Simulation summary

Formula; Space group; Theory; Remark; Result
YPd₄Zn₃; #166; r²SCAN; -; "nearest neighbours (Pd–Zn) 2.47 Å; nearest neighbours (Y–Pd) 2.88 Å"
MgCu₂Zn₆; #12; HSE06; doubtful: it includes the strain energy of another functional's geometry; energy of formation -0.03 eV per atom
HfVSi₂O₇; #5; r²SCAN+U; -; "highest phonon frequency 1246 cm-1; highest longitudinal phonon frequency at gamma 1246 cm-1; mean phonon frequency 466 cm-1; Debye temperature of the mean phonon frequency 895 K; widest phonon gap 136 cm-1; zero point energy 86.7 meV/atom"
Ba₆P₃O; #36; r²SCAN+rVV10; -; "mean on site force constant (Ba) 62 N/m; mean on site force constant (P) 57 N/m; mean on site force constant (O) 70 N/m"
KBPO₄F; #9; r²SCAN; -; "electronic permittivity 2.24; ionic permittivity 2.93; refractive index 1.50; birefringence 0.029; reflectance below the gap 0.040; electronic polarisability 7.21 Å³ per formula unit"
KCdAsCl₆; #149; r²SCAN+rVV10; -; "electrons per atom (filled shells, As 4p) 2.2; electrons per atom (filled shells, Cl 3p) 5.5; band centre from the valence band top (filled shells, Cl 3p) -1.92 eV"
CuHg₂AlTe₄; #31; r²SCAN+rVV10; -; "bulk over shear modulus 2.70; longitudinal sound speed 3.29 km/s; transverse sound speed 1.64 km/s; mean sound speed 1.84 km/s; Debye temperature 175 K; minimum lattice thermal conductivity 0.37 W/(m K)"
LaGa₂ (10-12) on BaMg₂P₂ (10-11); -; r²SCAN+rVV10 with HSE06 band edges; this method failed a lab check: a barrier's change between two metals on one substrate; "electron barrier 0.225 eV; hole barrier 1.53 eV"